First-principles data

tetragonal Ca2EuAsCl3 (space group P4/mmm, No. 123) by r²SCAN+rVV10 => cell volume V (7 atoms) 194.7 Å³
orthorhombic ordered ZnS0.75Se0.25 (space group Amm2, No. 38) by r2SCAN meta-GGA => cell volume V 325.3 Å³, number of atoms in the cell 16
Mo3Au2 (space group I4/mmm) by r2SCAN meta-GGA => cell volume V (10 atoms) 164.3 Å³
AgHg2InSe4 (space group I-42m) by DFT-LDA => cell volume V 438.4 Å³, number of atoms in the cell 16
TiNb4C4 (space group I4/m) by DFT (PBEsol) => cell volume V (Z = 2) 215.6 Å³, volume per atom 11.98 Å³
monoclinic HgGa2SeS3 (space group P2, No. 3) by optB86b-vdW => cell volume V (14 atoms) 327.9 Å³
cubic Rb2AgAlCl6 (space group Fm-3m, No. 225) by SevenNet-l3i5 (machine-learned potential) => cell volume V 1071 Å³, number of atoms in the cell 40, volume per atom 26.79 Å³
rhombohedral AgRhS2 (space group R-3m, No. 166) by r2SCAN meta-GGA => cell volume V (hexagonal axes, Z = 3) 232.0 Å³
spinel Ni3O4 by CHGNet 0.3.0 (machine-learned potential) => cell volume V 574.2 Å³, number of atoms in the cell 56, volume per atom 10.25 Å³
ZnTeSe2 (space group C2/m) by rev-vdW-DF2 => cell volume V (Z = 2) 191.8 Å³, volume per atom 23.97 Å³
Li3BiO4 (space group P42/mnm) by r²SCAN+rVV10 => cell volume V (Z = 4) 317.1 Å³
tetragonal NbRu2Al (space group P4/mmm, No. 123) by AM05 => cell volume V 57.22 Å³, number of atoms in the cell 4